Simulation summary

ZrTi2Ge [Cmcm] | r2SCAN meta-GGA | E_above_hull: 95 meV atom⁻¹ | atomization energy per atom: 5.26 eV per atom | Fermi-level density of states: 0.92 per eV per atom | γ<sub>band</sub>: 8.64 mJ/(mol K²) | ρ<sub>calc</sub>: 5.93 g/cm3
orthorhombic AuPt<sub>2</sub>Zn<sub>4</sub> [#65] | r2SCAN meta-GGA | E_above_hull: 13 meV atom⁻¹ | atomization energy per atom: 3.41 eV per atom | Fermi-level density of states: 0.25 per eV per atom | γ<sub>band</sub>: 4.13 mJ/(mol K²) | ρ<sub>calc</sub>: 12.72 g/cm3 | formation energy per atom including spin-orbit coupling: -0.439 eV per atom
cubic CuF<sub>6</sub>K<sub>2</sub>Tl [#225] | r2SCAN meta-GGA | E_above_hull: 95 meV atom⁻¹ | atomization energy per atom: 3.62 eV per atom | Fermi-level density of states: 0.04 per eV per atom | γ<sub>band</sub>: 1.0 mJ/(mol K²) | ρ<sub>calc</sub>: 4.72 g/cm3 | formation energy per atom including spin-orbit coupling: -2.311 eV per atom
orthorhombic Ni<sub>4</sub>Sc<sub>5</sub>Si<sub>6</sub> [#71] | r2SCAN meta-GGA | E_above_hull: 5 meV atom⁻¹ | atomization energy per atom: 5.33 eV per atom | Fermi-level density of states: 0.27 per eV per atom | γ<sub>band</sub>: 9.6 mJ/(mol K²) | ρ<sub>calc</sub>: 4.57 g/cm3